{"formula": "Cu₄KS₃", "sg": "P4/mmm", "case": "(103) surface plane", "xc": "r2SCAN", "remark": "perhaps lowered by a distortion", "specific surface energy [J/m²]": 0.32}
{"formula": "Zn2Sn2SbP3", "sg": "C2", "case": "(110) surface", "xc": "r²SCAN+rVV10", "remark": "may be polar", "specific surface energy [J/m²]": 0.84}
{"formula": "AlAg", "sg": "P4/mmm", "case": "(100) surface plane, 12.8 Å film", "xc": "PBEsol", "specific surface energy [J/m²]": 1.10}
{"formula": "Nb₂Sr₅O₁₀", "sg": "Cmc2₁", "case": "(001) surface plane", "xc": "r2SCAN", "specific surface energy [J/m²]": 0.72}
{"formula": "Ga₂Fe₈Ge", "sg": "C2/m", "case": "(51-1) surface plane", "xc": "r2SCAN", "specific surface energy [J/m²]": 1.79}
{"formula": "Ta₂Zr₃C₅", "sg": "C2/m", "case": "(100) surface plane, 9.3 Å film", "xc": "PBEsol", "specific surface energy [J/m²]": 4.42}
{"formula": "Ag₄Pd₆Mg₅Si₁₆", "sg": "F-43m", "case": "(210) surface plane", "xc": "r2SCAN", "specific surface energy [J/m²]": 0.83}
{"formula": "Ca₃AsN", "sg": "Pm-3m", "case": "(211) surface plane", "xc": "r2SCAN", "specific surface energy [J/m²]": 1.11}
{"formula": "chalcopyrite magnesium silicon diphosphide", "case": "(110) surface plane", "xc": "r²SCAN+rVV10", "specific surface energy [J/m²]": 1.02}
{"formula": "Zn₄MgS₅", "sg": "Cmc2₁", "case": "(110) surface plane", "xc": "r2SCAN", "specific surface energy [J/m²]": 0.50}
{"formula": "Sc₄C₃", "sg": "I-43d", "case": "(332) surface plane", "xc": "r²SCAN+rVV10", "remark": "may be polar", "specific surface energy [J/m²]": 2.31}
{"formula": "Sc3Pd2Al3Si", "sg": "P-62m", "case": "(10-10) surface, 12.2 Å film", "xc": "BLYP", "remark": "doubtful: it includes the strain energy of another functional's geometry", "specific surface energy [J/m²]": 1.07}
{"formula": "KPrS2", "sg": "R-3m", "case": "(10-11) surface, ending in half a plane of K over S", "xc": "r²SCAN+rVV10", "specific surface energy [J/m²]": 0.75}
{"formula": "GaCo₃", "sg": "Fm-3m", "case": "(111) surface plane, a half-occupied layer of Ga termination above Co", "xc": "r2SCAN", "specific surface energy [J/m²]": 2.23}
{"formula": "Ni₂Y₆Li", "sg": "Immm", "case": "(110) surface plane", "xc": "r2SCAN", "specific surface energy [J/m²]": 0.83}
{"formula": "Pa₂Ba₂O₇", "sg": "Fd-3m", "case": "(111) surface plane", "xc": "r²SCAN+rVV10", "remark": "may be polar", "specific surface energy [J/m²]": 1.30}